[r2SCAN] Pu2(CN2)3 (space group C2/m, No. 12): √⟨u_a²⟩ of N at 298 K = 0.113 angstrom, b-axis RMS displacement of N at 298 K = 0.120 angstrom, rms displacement of N along c at 298 K = 0.079 angstrom
[r2SCAN] MgHgS2 (space group P-4m2): rms displacement of Mg along c at 298 K = 0.135 angstrom, r.m.s. amplitude of thermal vibration of Mg transverse to the c-axis at T = 298 K = 0.127 angstrom, rms displacement of Hg along c at 298 K = 0.174 angstrom, r.m.s. amplitude of thermal vibration of Hg transverse to the c-axis at T = 298 K = 0.168 angstrom, rms displacement of S along c at 298 K = 0.129 angstrom, r.m.s. amplitude of thermal vibration of S transverse to the c-axis at T = 298 K = 0.126 angstrom
[r2SCAN+rVV10] Tb6OsI10 (space group P-1, No. 2): √⟨u_a²⟩ of Tb at 298 K = 0.108 angstrom, b-axis RMS displacement of Tb at 298 K = 0.108 angstrom, rms displacement of Tb along c at 298 K = 0.109 angstrom, √⟨u_a²⟩ of Os at 298 K = 0.091 angstrom, b-axis RMS displacement of Os at 298 K = 0.089 angstrom, rms displacement of Os along c at 298 K = 0.091 angstrom
[r2SCAN] IrBiP (space group P21/c): √⟨u_a²⟩ of Ir at 298 K = 0.055 angstrom, b-axis RMS displacement of Ir at 298 K = 0.054 angstrom, rms displacement of Ir along c at 298 K = 0.055 angstrom, √⟨u_a²⟩ of Bi at 298 K = 0.062 angstrom, b-axis RMS displacement of Bi at 298 K = 0.060 angstrom, rms displacement of Bi along c at 298 K = 0.063 angstrom
[r2SCAN+rVV10] Ba2Sr2P2O (space group I4/mmm, No. 139): rms displacement of O along c at 298 K = 0.155 angstrom, r.m.s. amplitude of thermal vibration of O transverse to the c-axis at T = 298 K = 0.079 angstrom
[r2SCAN+rVV10] Hg2As3Br (space group C2/c, No. 15): √⟨u_a²⟩ of Br at 298 K = 0.127 angstrom, b-axis RMS displacement of Br at 298 K = 0.123 angstrom, rms displacement of Br along c at 298 K = 0.182 angstrom
[r2SCAN] Hf3GeN2 (space group P6_3/mmc, No. 194): rms displacement of Hf along c at 298 K = 0.060 angstrom, r.m.s. amplitude of thermal vibration of Hf transverse to the c-axis at T = 298 K = 0.057 angstrom, rms displacement of Ge along c at 298 K = 0.057 angstrom, r.m.s. amplitude of thermal vibration of Ge transverse to the c-axis at T = 298 K = 0.111 angstrom, rms displacement of N along c at 298 K = 0.067 angstrom, r.m.s. amplitude of thermal vibration of N transverse to the c-axis at T = 298 K = 0.063 angstrom
[r2SCAN] Au3SbS3 (space group R3c, No. 161): rms displacement of Au along c at 298 K = 0.128 angstrom, r.m.s. amplitude of thermal vibration of Au transverse to the c-axis at T = 298 K = 0.146 angstrom, rms displacement of Sb along c at 298 K = 0.111 angstrom, r.m.s. amplitude of thermal vibration of Sb transverse to the c-axis at T = 298 K = 0.131 angstrom, rms displacement of S along c at 298 K = 0.126 angstrom, r.m.s. amplitude of thermal vibration of S transverse to the c-axis at T = 298 K = 0.128 angstrom
[r2SCAN] AgCuHgSnS4 (space group I-4, No. 82): rms displacement of Sn along c at 298 K = 0.106 angstrom, r.m.s. amplitude of thermal vibration of Sn transverse to the c-axis at T = 298 K = 0.102 angstrom, rms displacement of S along c at 298 K = 0.119 angstrom, r.m.s. amplitude of thermal vibration of S transverse to the c-axis at T = 298 K = 0.118 angstrom
[r2SCAN] La2Ag2O2SeS (space group P4mm, No. 99): rms displacement of Se along c at 298 K = 0.095 angstrom, r.m.s. amplitude of thermal vibration of Se transverse to the c-axis at T = 298 K = 0.099 angstrom, rms displacement of S along c at 298 K = 0.097 angstrom, r.m.s. amplitude of thermal vibration of S transverse to the c-axis at T = 298 K = 0.104 angstrom
[r2SCAN] lead uranate (PbUO4) (space group Pbcm, No. 57): √⟨u_a²⟩ of O at 298 K = 0.109 angstrom, b-axis RMS displacement of O at 298 K = 0.111 angstrom, rms displacement of O along c at 298 K = 0.118 angstrom
[r2SCAN] DyAl3(BO3)4 (space group R32): rms displacement of O along c at 298 K = 0.079 angstrom, r.m.s. amplitude of thermal vibration of O transverse to the c-axis at T = 298 K = 0.068 angstrom
[r2SCAN] MgP2 (space group Cmce): √⟨u_a²⟩ of Mg at 298 K = 0.114 angstrom, b-axis RMS displacement of Mg at 298 K = 0.100 angstrom, rms displacement of Mg along c at 298 K = 0.106 angstrom, √⟨u_a²⟩ of P at 298 K = 0.082 angstrom, b-axis RMS displacement of P at 298 K = 0.098 angstrom, rms displacement of P along c at 298 K = 0.088 angstrom
[r2SCAN] TiNiGe (space group Pnma, No. 62): √⟨u_a²⟩ of Ti at 298 K = 0.066 angstrom, b-axis RMS displacement of Ti at 298 K = 0.071 angstrom, rms displacement of Ti along c at 298 K = 0.068 angstrom, √⟨u_a²⟩ of Ni at 298 K = 0.071 angstrom, b-axis RMS displacement of Ni at 298 K = 0.071 angstrom, rms displacement of Ni along c at 298 K = 0.067 angstrom
[r2SCAN] LiInF4 (space group Pbcn): √⟨u_a²⟩ of F at 298 K = 0.112 angstrom, b-axis RMS displacement of F at 298 K = 0.106 angstrom, rms displacement of F along c at 298 K = 0.105 angstrom
[r2SCAN] RuSbO4 (space group P21/c): √⟨u_a²⟩ of O at 298 K = 0.072 angstrom, b-axis RMS displacement of O at 298 K = 0.077 angstrom, rms displacement of O along c at 298 K = 0.072 angstrom
[r2SCAN+rVV10] BiSbTe3 (space group R3m, No. 160): rms displacement of Bi along c at 298 K = 0.142 angstrom, r.m.s. amplitude of thermal vibration of Bi transverse to the c-axis at T = 298 K = 0.118 angstrom, rms displacement of Sb along c at 298 K = 0.140 angstrom, r.m.s. amplitude of thermal vibration of Sb transverse to the c-axis at T = 298 K = 0.122 angstrom, rms displacement of Te along c at 298 K = 0.116 angstrom, r.m.s. amplitude of thermal vibration of Te transverse to the c-axis at T = 298 K = 0.113 angstrom
[r2SCAN] Zr3O (space group P6_322, No. 182): rms displacement of Zr along c at 298 K = 0.068 angstrom, r.m.s. amplitude of thermal vibration of Zr transverse to the c-axis at T = 298 K = 0.068 angstrom, rms displacement of O along c at 298 K = 0.070 angstrom, r.m.s. amplitude of thermal vibration of O transverse to the c-axis at T = 298 K = 0.073 angstrom
[r2SCAN] ZrSnO4 (space group C2/c, No. 15): √⟨u_a²⟩ of Zr at 298 K = 0.060 angstrom, b-axis RMS displacement of Zr at 298 K = 0.058 angstrom, rms displacement of Zr along c at 298 K = 0.061 angstrom, √⟨u_a²⟩ of Sn at 298 K = 0.053 angstrom, b-axis RMS displacement of Sn at 298 K = 0.060 angstrom, rms displacement of Sn along c at 298 K = 0.050 angstrom
[r2SCAN] SrAgSeF (space group P4/nmm, No. 129): rms displacement of F along c at 298 K = 0.109 angstrom, r.m.s. amplitude of thermal vibration of F transverse to the c-axis at T = 298 K = 0.102 angstrom
[r2SCAN] Ba2NdAlO5 (space group P21): √⟨u_a²⟩ of Al at 298 K = 0.075 angstrom, b-axis RMS displacement of Al at 298 K = 0.077 angstrom, rms displacement of Al along c at 298 K = 0.070 angstrom, √⟨u_a²⟩ of O at 298 K = 0.114 angstrom, b-axis RMS displacement of O at 298 K = 0.127 angstrom, rms displacement of O along c at 298 K = 0.109 angstrom
[r2SCAN] SrAuIn (space group Pnma): √⟨u_a²⟩ of Sr at 298 K = 0.110 angstrom, b-axis RMS displacement of Sr at 298 K = 0.111 angstrom, rms displacement of Sr along c at 298 K = 0.114 angstrom, √⟨u_a²⟩ of Au at 298 K = 0.116 angstrom, b-axis RMS displacement of Au at 298 K = 0.108 angstrom, rms displacement of Au along c at 298 K = 0.119 angstrom
[r2SCAN+U] BaMoO3 (space group C222_1, No. 20): √⟨u_a²⟩ of Ba at 298 K = 0.092 angstrom, b-axis RMS displacement of Ba at 298 K = 0.093 angstrom, rms displacement of Ba along c at 298 K = 0.179 angstrom, √⟨u_a²⟩ of Mo at 298 K = 0.065 angstrom, b-axis RMS displacement of Mo at 298 K = 0.069 angstrom, rms displacement of Mo along c at 298 K = 0.068 angstrom
[r2SCAN] hafnium zirconate (HfZrO4) (space group Cmmm, No. 65): √⟨u_a²⟩ of Hf at 298 K = 0.059 angstrom, b-axis RMS displacement of Hf at 298 K = 0.067 angstrom, rms displacement of Hf along c at 298 K = 0.053 angstrom, √⟨u_a²⟩ of Zr at 298 K = 0.073 angstrom, b-axis RMS displacement of Zr at 298 K = 0.060 angstrom, rms displacement of Zr along c at 298 K = 0.053 angstrom
[r2SCAN] Ti2VC2 (space group C2/m): √⟨u_a²⟩ of Ti at 298 K = 0.053 angstrom, b-axis RMS displacement of Ti at 298 K = 0.053 angstrom, rms displacement of Ti along c at 298 K = 0.054 angstrom, √⟨u_a²⟩ of V at 298 K = 0.056 angstrom, b-axis RMS displacement of V at 298 K = 0.066 angstrom, rms displacement of V along c at 298 K = 0.055 angstrom
[r2SCAN+rVV10] Mg2Ga2SeS4 (space group P-3m1, No. 164): rms displacement of Mg along c at 298 K = 0.110 angstrom, r.m.s. amplitude of thermal vibration of Mg transverse to the c-axis at T = 298 K = 0.105 angstrom, rms displacement of Ga along c at 298 K = 0.099 angstrom, r.m.s. amplitude of thermal vibration of Ga transverse to the c-axis at T = 298 K = 0.095 angstrom, rms displacement of Se along c at 298 K = 0.091 angstrom, r.m.s. amplitude of thermal vibration of Se transverse to the c-axis at T = 298 K = 0.091 angstrom
[r2SCAN] zinc fluorotitanate (ZnTiF6) (space group R-3, No. 148): rms displacement of Zn along c at 298 K = 0.090 angstrom, r.m.s. amplitude of thermal vibration of Zn transverse to the c-axis at T = 298 K = 0.095 angstrom, rms displacement of Ti along c at 298 K = 0.080 angstrom, r.m.s. amplitude of thermal vibration of Ti transverse to the c-axis at T = 298 K = 0.086 angstrom, rms displacement of F along c at 298 K = 0.123 angstrom, r.m.s. amplitude of thermal vibration of F transverse to the c-axis at T = 298 K = 0.122 angstrom
[r2SCAN] K2PdS2 (space group Immm): √⟨u_a²⟩ of K at 298 K = 0.134 angstrom, b-axis RMS displacement of K at 298 K = 0.145 angstrom, rms displacement of K along c at 298 K = 0.128 angstrom, √⟨u_a²⟩ of Pd at 298 K = 0.080 angstrom, b-axis RMS displacement of Pd at 298 K = 0.098 angstrom, rms displacement of Pd along c at 298 K = 0.104 angstrom
[r2SCAN] Gd(OH)2Cl (space group P2_1/m, No. 11): √⟨u_a²⟩ of H at 298 K = 0.173 angstrom, b-axis RMS displacement of H at 298 K = 0.189 angstrom, rms displacement of H along c at 298 K = 0.136 angstrom, √⟨u_a²⟩ of Cl at 298 K = 0.124 angstrom, b-axis RMS displacement of Cl at 298 K = 0.102 angstrom, rms displacement of Cl along c at 298 K = 0.103 angstrom
[r2SCAN] Ta12O29 (space group C2/m, No. 12): √⟨u_a²⟩ of Ta at 298 K = 0.060 angstrom, b-axis RMS displacement of Ta at 298 K = 0.056 angstrom, rms displacement of Ta along c at 298 K = 0.060 angstrom, √⟨u_a²⟩ of O at 298 K = 0.087 angstrom, b-axis RMS displacement of O at 298 K = 0.088 angstrom, rms displacement of O along c at 298 K = 0.087 angstrom
[r2SCAN] LiB(OH)4 (space group Pbca): √⟨u_a²⟩ of B at 298 K = 0.092 angstrom, b-axis RMS displacement of B at 298 K = 0.102 angstrom, rms displacement of B along c at 298 K = 0.093 angstrom, √⟨u_a²⟩ of O at 298 K = 0.107 angstrom, b-axis RMS displacement of O at 298 K = 0.120 angstrom, rms displacement of O along c at 298 K = 0.112 angstrom
[r2SCAN+rVV10] SrTe2 (space group I4/mcm, No. 140): rms displacement of Sr along c at 298 K = 0.107 angstrom, r.m.s. amplitude of thermal vibration of Sr transverse to the c-axis at T = 298 K = 0.117 angstrom, rms displacement of Te along c at 298 K = 0.121 angstrom, r.m.s. amplitude of thermal vibration of Te transverse to the c-axis at T = 298 K = 0.112 angstrom